DFT results

With r2SCAN, we obtain for Zr2Ti2GeSi [P4mm] an ε″ (interband, 3 eV) of 18 and an ε″ (interband, 5 eV) of 7.6.
With HSE06, we obtain for Sr4Be4Ge19 [I-43m, No. 217] a calculated Eg^dir of 0.53 eV and a calculated band gap with SOC of 0.51 eV.
With HSE06 with r²SCAN's spin-orbit shift, we obtain for CF on WSe2 a calculated bandgap of WSe2 of 1.72 eV and a calculated bandgap of CF of 4.91 eV.
With r²SCAN+U, we obtain for Li4Cu3Cr3Sb2O16 [Cm, No. 8] a mean Bader effective charge QB of Li of 0.89 e, a mean Bader effective charge QB of Cu of 1.37 e, a mean Bader effective charge QB of Cr of 1.93 e, a mean Bader effective charge QB of Sb of 3.03 e and a mean Bader effective charge QB of O of -1.22 e.